| Compound | Space group | Method | Result |
|---|---|---|---|
| Y2CoZn16 | R3m | r2SCAN meta-GGA | states at the Fermi level per eV per atom of its element (Y 4d) 0.86; states at the Fermi level per eV per atom of its element (Co 3d) 1.21; states at the Fermi level per eV per atom of its element (Zn 3d) 0.008 |
| Sr4ZnGa3 | Imm2 | r2SCAN meta-GGA | states at the Fermi level per eV per atom of its element (Sr 4d) 0.79; states at the Fermi level per eV per atom of its element (Zn 3d) 0.009; states at the Fermi level per eV per atom of its element (Ga 4s) 0.021; states at the Fermi level per eV per atom of its element (Ga 4p) 1.01 |
| Zr3Zn11 | Immm | r2SCAN meta-GGA | states at the Fermi level per eV per atom of its element (Zr 4d) 1.43; states at the Fermi level per eV per atom of its element (Zn 3d) 0.015 |
| Ca2Ag3Zn | Fmmm | r2SCAN meta-GGA | states at the Fermi level per eV per atom of its element (Ca 3d) 0.45; states at the Fermi level per eV per atom of its element (Ag 4d) 0.028; states at the Fermi level per eV per atom of its element (Zn 3d) 0.005 |
| Mg8Ga3Ge2 | Cmmm | r2SCAN meta-GGA | states at the Fermi level per eV per atom of its element (Ga 4s) 0.078; states at the Fermi level per eV per atom of its element (Ga 4p) 0.52; states at the Fermi level per eV per atom of its element (Ge 4s) 0.013; states at the Fermi level per eV per atom of its element (Ge 4p) 0.18 |
| In4Ga2Bi3 | P-1 | r²SCAN+rVV10 | states at the Fermi level per eV per atom of its element (In 5s) 0.11; states at the Fermi level per eV per atom of its element (In 5p) 0.23; states at the Fermi level per eV per atom of its element (Ga 4s) 0.097; states at the Fermi level per eV per atom of its element (Ga 4p) 0.21; states at the Fermi level per eV per atom of its element (Bi 6s) 0.042; states at the Fermi level per eV per atom of its element (Bi 6p) 0.35 |
| Mg7Ga3 | C2/m | r2SCAN meta-GGA | states at the Fermi level per eV per atom of its element (Ga 4s) 0.058; states at the Fermi level per eV per atom of its element (Ga 4p) 0.59 |
| LaNi2Al | Pmmn | r2SCAN meta-GGA | states at the Fermi level per eV per atom of its element (La 5d) 0.58; states at the Fermi level per eV per atom of its element (La 4f) 0.075; states at the Fermi level per eV per atom of its element (Ni 3d) 0.30; states at the Fermi level per eV per atom of its element (Al 3p) 0.38 |
| TiTaIn2 | P4/mmm | r2SCAN meta-GGA | states at the Fermi level per eV per atom of its element (Ti 3d) 1.00; states at the Fermi level per eV per atom of its element (Ta 5d) 0.53; states at the Fermi level per eV per atom of its element (In 5s) 0.009; states at the Fermi level per eV per atom of its element (In 5p) 0.098 |
| Cs5Cd2Tl11 | Amm2 | r2SCAN meta-GGA | states at the Fermi level per eV per atom of its element (Cd 4d) 0.007; states at the Fermi level per eV per atom of its element (Tl 6s) 0.030; states at the Fermi level per eV per atom of its element (Tl 6p) 0.33 |
| Ca8PdPt5 | I-4 | r2SCAN meta-GGA | states at the Fermi level per eV per atom of its element (Ca 3d) 0.25; states at the Fermi level per eV per atom of its element (Pd 4d) 0.054; states at the Fermi level per eV per atom of its element (Pt 5d) 0.074 |
| FeIrO5 | P-1 | r²SCAN+U | states at the Fermi level per eV per atom of its element (Fe 3d) 0.21; states at the Fermi level per eV per atom of its element (Ir 5d) 0.75; states at the Fermi level per eV per atom of its element (O 2p) 0.27 |
| CrRh2Zn | Fm-3m | r2SCAN meta-GGA | states at the Fermi level per eV per atom of its element (Cr 3d) 0.47; states at the Fermi level per eV per atom of its element (Rh 4d) 0.43; states at the Fermi level per eV per atom of its element (Zn 3d) 0.004 |
| Ag3CuPd3O8 | C2/m | r²SCAN+U | states at the Fermi level per eV per atom of its element (Ag 4d) 0.047; states at the Fermi level per eV per atom of its element (Cu 3d) 0.030; states at the Fermi level per eV per atom of its element (Pd 4d) 0.44; states at the Fermi level per eV per atom of its element (O 2p) 0.15 |
| MoCr10C3 | Fm-3m | r2SCAN meta-GGA | states at the Fermi level per eV per atom of its element (Mo 4d) 0.37; states at the Fermi level per eV per atom of its element (Cr 3d) 0.60; states at the Fermi level per eV per atom of its element (C 2p) 0.078 |
| SrAu6Bi2 | Immm | r2SCAN meta-GGA | states at the Fermi level per eV per atom of its element (Sr 4d) 0.31; states at the Fermi level per eV per atom of its element (Au 5d) 0.078; states at the Fermi level per eV per atom of its element (Bi 6s) 0.019; states at the Fermi level per eV per atom of its element (Bi 6p) 0.73 |
| Co2Ni5Pt2 | C2/m | r2SCAN meta-GGA | states at the Fermi level per eV per atom of its element (Co 3d) 1.09; states at the Fermi level per eV per atom of its element (Ni 3d) 0.96; states at the Fermi level per eV per atom of its element (Pt 5d) 0.38 |
| CsRb2Ag2Cl7 | I4/mmm | r²SCAN+rVV10 | states at the Fermi level per eV per atom of its element (Ag 4d) 0.38; states at the Fermi level per eV per atom of its element (Cl 3p) 0.20 |
| Ti6GaC3 | P2_1/m | r2SCAN meta-GGA | states at the Fermi level per eV per atom of its element (Ti 3d) 0.70; states at the Fermi level per eV per atom of its element (Ga 4s) 0.015; states at the Fermi level per eV per atom of its element (Ga 4p) 0.17; states at the Fermi level per eV per atom of its element (C 2p) 0.051 |
| YCuAu | Cmcm | r2SCAN meta-GGA | states at the Fermi level per eV per atom of its element (Y 4d) 0.72; states at the Fermi level per eV per atom of its element (Cu 3d) 0.069; states at the Fermi level per eV per atom of its element (Au 5d) 0.036 |
| Fe2Pt9Zn | P4/mmm | r2SCAN meta-GGA | states at the Fermi level per eV per atom of its element (Fe 3d) 0.40; states at the Fermi level per eV per atom of its element (Pt 5d) 0.82; states at the Fermi level per eV per atom of its element (Zn 3d) 0.010 |
| Rh5Zn4Al | P4/mmm | r2SCAN meta-GGA | states at the Fermi level per eV per atom of its element (Rh 4d) 0.56; states at the Fermi level per eV per atom of its element (Zn 3d) 0.020; states at the Fermi level per eV per atom of its element (Al 3p) 0.15 |
| Zr5Ga2Si | I4/mcm | r2SCAN meta-GGA | states at the Fermi level per eV per atom of its element (Zr 4d) 1.01; states at the Fermi level per eV per atom of its element (Ga 4s) 0.021; states at the Fermi level per eV per atom of its element (Ga 4p) 0.20; states at the Fermi level per eV per atom of its element (Si 3p) 0.11 |
| Rb5CeO4 | Cmmm | r²SCAN+rVV10 | states at the Fermi level per eV per atom of its element (Ce 5d) 0.004; states at the Fermi level per eV per atom of its element (Ce 4f) 0.015; states at the Fermi level per eV per atom of its element (O 2p) 0.010 |
| Ni2CrSe6 | C2/m | r²SCAN+rVV10 | states at the Fermi level per eV per atom of its element (Ni 3d) 0.10; states at the Fermi level per eV per atom of its element (Cr 3d) 0.22; states at the Fermi level per eV per atom of its element (Se 4p) 0.38 |
| CeMgSi2 | I4_1/amd | r2SCAN meta-GGA | states at the Fermi level per eV per atom of its element (Ce 5d) 0.36; states at the Fermi level per eV per atom of its element (Ce 4f) 0.83; states at the Fermi level per eV per atom of its element (Si 3p) 0.15 |
| Ag5In2Ga2 | C2/m | r2SCAN meta-GGA | states at the Fermi level per eV per atom of its element (Ag 4d) 0.048; states at the Fermi level per eV per atom of its element (In 5s) 0.094; states at the Fermi level per eV per atom of its element (In 5p) 0.39; states at the Fermi level per eV per atom of its element (Ga 4s) 0.097; states at the Fermi level per eV per atom of its element (Ga 4p) 0.40 |
| LaPt3Au9 | C2/m | r2SCAN meta-GGA | states at the Fermi level per eV per atom of its element (La 5d) 0.25; states at the Fermi level per eV per atom of its element (La 4f) 0.043; states at the Fermi level per eV per atom of its element (Pt 5d) 0.30; states at the Fermi level per eV per atom of its element (Au 5d) 0.077 |
| Sc5Pt4Ge6 | Immm | r2SCAN meta-GGA | states at the Fermi level per eV per atom of its element (Sc 3d) 0.47; states at the Fermi level per eV per atom of its element (Pt 5d) 0.14; states at the Fermi level per eV per atom of its element (Ge 4s) 0.008; states at the Fermi level per eV per atom of its element (Ge 4p) 0.12 |
| Co3Cu | R-3m | r2SCAN meta-GGA | states at the Fermi level per eV per atom of its element (Co 3d) 0.73; states at the Fermi level per eV per atom of its element (Cu 3d) 0.17 |
| Heusler Pd2MnSb | Fm-3m | r2SCAN meta-GGA | states at the Fermi level per eV per atom of its element (Pd 4d) 0.21; states at the Fermi level per eV per atom of its element (Mn 3d) 0.21; states at the Fermi level per eV per atom of its element (Sb 5s) 0.058; states at the Fermi level per eV per atom of its element (Sb 5p) 0.44 |
| La5RhSi2 | Pnma | r2SCAN meta-GGA | states at the Fermi level per eV per atom of its element (La 5d) 0.72; states at the Fermi level per eV per atom of its element (La 4f) 0.072; states at the Fermi level per eV per atom of its element (Rh 4d) 0.15; states at the Fermi level per eV per atom of its element (Si 3p) 0.17 |